Simulation summary

According to r²SCAN+rVV10 with HSE06 band edges, F-43m ZnS(110) on P4mm BaTiO3(100) has a VBO (ZnS relative to BaTiO3) of 1.33 eV and a CBO (ZnS relative to BaTiO3) of 1.45 eV.
According to r²SCAN+rVV10 with HSE06 band edges, zinc-blende BN(110) on top of cubic InSb(110) has a VBO (BN relative to InSb) of -2.67 eV and a CBO (BN relative to InSb) of 3.03 eV.
At the r²SCAN+rVV10 with HSE06 band edges level, tetragonal TmOI(001) on top of C54 RuAl2(001) (remark: 4f levels left out) shows a VBO (TmOI relative to RuAl2) of -3.46 eV and a CBO (TmOI relative to RuAl2) of -0.0379 eV.
At the r²SCAN+rVV10 with HSE06 band edges level, orthorhombic perovskite NaMgF3(010) on top of monoclinic Lu2WO6(100) shows a VBO (NaMgF3 relative to Lu2WO6) of -2.12 eV and a CBO (NaMgF3 relative to Lu2WO6) of 2.74 eV.